DFT results

Within r2SCAN, In5TiSc4 (space group P4/mmm, tetragonal) is found to have a volume dependence of the magnetic moment, ∂ln m/∂ln V of 0.83 and an inverse volume compressibility of 75.7 GPa. Within r2SCAN, tetragonal YOF is found to have a lowest zone-center optical phonon frequency (negative if imaginary) of 135.5 cm^-1. A neutral Bi vacancy in Bi4SeS5 (space group R-3m) was studied in r2SCAN+rVV10, where its M_tot(with vacancy) − M_tot(pristine) equals 0.99 μ_B. K3OBr (space group Pm-3m) was studied in PBEsol, where its computed maximum gap around the Fermi energy equals 0.915 eV and its computed energy separation between the highest filled and lowest empty states equals 0.915 eV.